First-principles data

Compound & Symmetry & Theory & Mn²⁺ emission energy (r2SCAN+U) [eV] \\
\hline
Ba2MgC6O6N6 & R-3 & r2SCAN+U, scaled to measurement & 1.97 \\
CaTe2O5 & No. 60 & r2SCAN+U, scaled to measurement & 2.12 \\
lithium calcium silicate & No. 121 & r2SCAN+U, scaled to measurement & 2.25 \\